Computed values

According to r2SCAN, K3CuO (#221) has a volume of the conventional unit cell (5 atoms) of 145.8 Å³.
According to r²SCAN+rVV10, Sr4BiSbTe (#24) has a volume of the conventional unit cell (28 atoms) of 999.6 Å³.
According to r2SCAN, TiGeNOF9 (#198) has a volume of the conventional unit cell of 727.5 Å³ and a number of atoms in the cell of 52.
According to r2SCAN, LuNi3Si2 (#191) has a volume of the conventional unit cell (Z = 1) of 80.10 Å³.